- 2H-VS2, orbitals: S V: r2SCAN+rVV10 computed band gap of a free layer 0.48 eV